Computed values

According to r2SCAN meta-GGA, cubic Hf3Al2N [P4_132] has a unit cell volume of 387.4 Å³ and a number of formula units Z of 4.

At the r2SCAN meta-GGA level, hexagonal Pa3Tc2RhSn3 [P-62m] shows a unit cell volume of 189.7 Å³, a number of formula units Z of 1 and a volume per atom of 21.08 Å³.

According to r2SCAN+U, monoclinic Li2Ni3(P2O7)2 [P2_1/c] has a unit cell volume (Z = 2) of 491.3 Å³.

At the MACE-MPA-0 (machine-learned potential) level, monoclinic LaCoBC [Cc] shows a unit cell volume of 224.6 Å³ and a number of atoms in the cell of 16.

At the DFT (PBEsol) level, orthorhombic Be2SnZn2Te5 [Imm2] shows a unit cell volume of 545.7 Å³ and a number of formula units Z of 2.

At the PET-MAD-S 1.6 (machine-learned potential) level, orthorhombic Cs2S3 [Cmc2_1] shows a unit cell volume (20 atoms) of 696.0 Å³.

According to DFT (PBE), hexagonal MnNiGe [P6_3/mmc] has a unit cell volume (6 atoms) of 75.82 Å³.

At the PET-OMat-S+D3(BJ) (machine-learned potential) level, W2Se3Te [P3m1] shows a unit cell volume (6 atoms) of 126.3 Å³.

At the r2SCAN+rVV10 level, orthorhombic SnSe [Pnma] shows a unit cell volume (8 atoms) of 217.4 Å³.

According to SevenNet-l3i5 (machine-learned potential), monoclinic Sc5Al2As7 [C2/m] has a unit cell volume of 564.1 Å³, a number of formula units Z of 2 and a volume per atom of 20.15 Å³.

According to PBE+D3(BJ), trigonal Ga2B2N3P [P3m1] has a unit cell volume (8 atoms) of 93.04 Å³ and a volume per atom of 11.63 Å³.

At the r2SCAN meta-GGA level, CsAsS2 [R3m] shows a unit cell volume (hexagonal axes) of 1400 Å³ and a number of atoms in the cell of 36.